First-principles data

monoclinic AlGa3As3Sb [Cm]
functional: r²SCAN
unit cell volume: 776.8 Å³
number of atoms in the cell: 32
volume per atom: 24.28 Å³